ordered Hf0.5Zr0.5GeO4 (I-4m2), CB electrons | r2SCAN with spin–orbit coupling | Seebeck coefficient at 900 K (doping 1e+18 per cm³) -588 μV/K | Seebeck coefficient at 900 K (doping 1e+19 per cm³) -392 μV/K | Seebeck coefficient at 900 K (doping 1e+20 per cm³) -212 μV/K | Seebeck coefficient at 900 K (doping 1e+21 per cm³) -110 μV/K